Simulation summary

Compound & Space group & Theory & Result \\
\hline
La2Pd3Al2 & Cmcm & DFT (r2SCAN) & electrons per atom (filled shells, La 5d) 2.0; band centre from the Fermi level (filled shells, La 5d) -2.49 eV; electrons per atom (filled shells, La 4f) 0.2; band centre from the Fermi level (filled shells, La 4f) -2.13 eV; electrons per atom (filled shells, Pd 4d) 9.3; band centre from the Fermi level (filled shells, Pd 4d) -3.47 eV \\
CeVO4 & I41/amd & r2SCAN+U & electrons per atom (filled shells, Ce 5d) 1.1; band centre from the valence band top (filled shells, Ce 5d) -5.29 eV; electrons per atom (filled shells, Ce 4f) 1.1; band centre from the valence band top (filled shells, Ce 4f) -0.46 eV; electrons per atom (filled shells, V 3d) 2.9; band centre from the valence band top (filled shells, V 3d) -5.67 eV \\
FeCo2Ga4 intermetallic & #139 & DFT (r2SCAN) & electrons per atom (filled shells, Fe 3d) 6.9; band centre from the Fermi level (filled shells, Fe 3d) -2.23 eV; electrons per atom (filled shells, Co 3d) 8.0; band centre from the Fermi level (filled shells, Co 3d) -1.93 eV; electrons per atom (filled shells, Ga 4s) 1.1; band centre from the Fermi level (filled shells, Ga 4s) -7.35 eV \\
barium iridium fluoride (Ba2IrF8) & #12 & DFT (r2SCAN) & electrons per atom (filled shells, Ba 5p) 5.9; band centre from the valence band top (filled shells, Ba 5p) -10.70 eV; electrons per atom (filled shells, Ir 5d) 6.4; band centre from the valence band top (filled shells, Ir 5d) -3.30 eV; electrons per atom (filled shells, F 2p) 5.7; band centre from the valence band top (filled shells, F 2p) -4.03 eV \\
TiVAl6 intermetallic & #123 & DFT (r2SCAN) & electrons per atom (filled shells, Ti 3d) 3.2; band centre from the Fermi level (filled shells, Ti 3d) -1.50 eV; electrons per atom (filled shells, V 3d) 4.2; band centre from the Fermi level (filled shells, V 3d) -1.45 eV; electrons per atom (filled shells, Al 3p) 2.2; band centre from the Fermi level (filled shells, Al 3p) -3.79 eV \\
cesium sodium scandium antimonide (Cs2NaScSb2) & #72 & r2SCAN+rVV10 & electrons per atom (filled shells, Sb 5p) 4.5; band centre from the valence band top (filled shells, Sb 5p) -1.12 eV \\
La2YIr & Pnma & DFT (r2SCAN) & electrons per atom (filled shells, La 5d) 2.3; band centre from the Fermi level (filled shells, La 5d) -1.67 eV; electrons per atom (filled shells, La 4f) 0.2; band centre from the Fermi level (filled shells, La 4f) -1.76 eV; electrons per atom (filled shells, Y 4d) 1.8; band centre from the Fermi level (filled shells, Y 4d) -1.59 eV \\
Os2NBr8 & #12 & r2SCAN+rVV10 & electrons per atom (filled shells, Os 5d) 6.1; band centre from the valence band top (filled shells, Os 5d) -3.64 eV; electrons per atom (filled shells, N 2p) 3.5; band centre from the valence band top (filled shells, N 2p) -5.97 eV; electrons per atom (filled shells, Br 4p) 5.2; band centre from the valence band top (filled shells, Br 4p) -2.34 eV \\
N & P42/mnm & r2SCAN+rVV10 & electrons per atom (filled shells, N 2p) 3.0; band centre from the valence band top (filled shells, N 2p) -1.55 eV \\
Ti3TaNi2 intermetallic & #123 & DFT (r2SCAN) & electrons per atom (filled shells, Ti 3d) 2.9; band centre from the Fermi level (filled shells, Ti 3d) -2.05 eV; electrons per atom (filled shells, Ta 5d) 4.1; band centre from the Fermi level (filled shells, Ta 5d) -1.97 eV; electrons per atom (filled shells, Ni 3d) 8.8; band centre from the Fermi level (filled shells, Ni 3d) -2.55 eV \\
Ba4NiRh2Zn & P-6m2 & r2SCAN+rVV10 & electrons per atom (filled shells, Zn 3d) 10; band centre from the Fermi level (filled shells, Zn 3d) -7.30 eV \\
yavapaiite-type BaZr(PO4)2 & - & DFT (r2SCAN) & electrons per atom (filled shells, O 2p) 5.0; band centre from the valence band top (filled shells, O 2p) -2.48 eV \\
YbPS3 & #14 & DFT (r2SCAN) & electrons per atom (filled shells, Yb 5d) 1.3; electrons per atom (filled shells, Yb 4f) 13.9; band centre from the valence band top (filled shells, Yb 4f) -0.06 eV; electrons per atom (filled shells, P 3p) 2.8; electrons per atom (filled shells, S 3p) 4.5; band centre from the valence band top (filled shells, S 3p) -4.76 eV \\
NiRhB & F-43m & DFT (r2SCAN) & electrons per atom (filled shells, Ni 3d) 8.8; band centre from the Fermi level (filled shells, Ni 3d) -1.94 eV; electrons per atom (filled shells, Rh 4d) 8.2; band centre from the Fermi level (filled shells, Rh 4d) -3.39 eV; electrons per atom (filled shells, B 2p) 2.5; band centre from the Fermi level (filled shells, B 2p) -4.60 eV \\
C20H20CdN2O8 & #2 & r2SCAN+rVV10 & electrons per atom (filled shells, N 2p) 3.4; band centre from the valence band top (filled shells, N 2p) -4.79 eV; electrons per atom (filled shells, H 1s) 0.6; band centre from the valence band top (filled shells, H 1s) -6.46 eV; electrons per atom (filled shells, Cd 4d) 10; band centre from the valence band top (filled shells, Cd 4d) -6.74 eV \\
CaAgSn3 & Cmmm & DFT (r2SCAN) & electrons per atom (filled shells, Ag 4d) 9.8; band centre from the Fermi level (filled shells, Ag 4d) -5.88 eV; electrons per atom (filled shells, Sn 5s) 1.5; band centre from the Fermi level (filled shells, Sn 5s) -7.66 eV; electrons per atom (filled shells, Sn 5p) 3.0; band centre from the Fermi level (filled shells, Sn 5p) -3.04 eV \\
La16Al13 intermetallic & #189 & DFT (r2SCAN) & electrons per atom (filled shells, La 5d) 2.2; band centre from the Fermi level (filled shells, La 5d) -1.49 eV; electrons per atom (filled shells, La 4f) 0.1; band centre from the Fermi level (filled shells, La 4f) -0.98 eV; electrons per atom (filled shells, Al 3p) 2.1; band centre from the Fermi level (filled shells, Al 3p) -1.76 eV \\
Zn7Ga2 intermetallic & #162 & DFT (r2SCAN) & electrons per atom (filled shells, Zn 3d) 10; band centre from the Fermi level (filled shells, Zn 3d) -7.86 eV; electrons per atom (filled shells, Ga 4s) 1.5; band centre from the Fermi level (filled shells, Ga 4s) -6.31 eV; electrons per atom (filled shells, Ga 4p) 2.9; band centre from the Fermi level (filled shells, Ga 4p) -4.35 eV \\
BaCa6O(PO4)4 & #166 & DFT (r2SCAN) & electrons per atom (filled shells, Ba 5p) 5.9; band centre from the valence band top (filled shells, Ba 5p) -11.01 eV; electrons per atom (filled shells, P 3p) 1.0; band centre from the valence band top (filled shells, P 3p) -5.61 eV; electrons per atom (filled shells, O 2p) 5.2; band centre from the valence band top (filled shells, O 2p) -3.19 eV \\
potassium cerium thorium telluride (KCeThTe6) & #38 & r2SCAN+rVV10 & electrons per atom (filled shells, K 3p) 6.0; band centre from the Fermi level (filled shells, K 3p) -14.21 eV; electrons per atom (filled shells, Ce 5d) 2.2; electrons per atom (filled shells, Ce 4f) 1.1; band centre from the Fermi level (filled shells, Ce 4f) -0.56 eV; electrons per atom (filled shells, Th 6d) 2.5 \\
Ba3Sb2O8 & R-3m & DFT (r2SCAN) & electrons per atom (filled shells, O 2p) 5.2; band centre from the valence band top (filled shells, O 2p) -1.25 eV \\
Y2CoNi3Ga4 & P-4m2 & DFT (r2SCAN) & electrons per atom (filled shells, Ga 4s) 1.2; band centre from the Fermi level (filled shells, Ga 4s) -6.83 eV; electrons per atom (filled shells, Ga 4p) 2.4; band centre from the Fermi level (filled shells, Ga 4p) -2.91 eV \\
CaNb(BO3)2 & #148 & DFT (r2SCAN) & electrons per atom (filled shells, Nb 4d) 2.8; band centre from the valence band top (filled shells, Nb 4d) -5.11 eV; electrons per atom (filled shells, B 2p) 1.0; band centre from the valence band top (filled shells, B 2p) -7.66 eV; electrons per atom (filled shells, O 2p) 5.0; band centre from the valence band top (filled shells, O 2p) -5.96 eV \\
Ca3Cd2Ga intermetallic & #164 & DFT (r2SCAN) & electrons per atom (filled shells, Cd 4d) 10; band centre from the Fermi level (filled shells, Cd 4d) -9.07 eV; electrons per atom (filled shells, Ga 4s) 1.7; band centre from the Fermi level (filled shells, Ga 4s) -5.72 eV; electrons per atom (filled shells, Ga 4p) 3.5; band centre from the Fermi level (filled shells, Ga 4p) -1.26 eV \\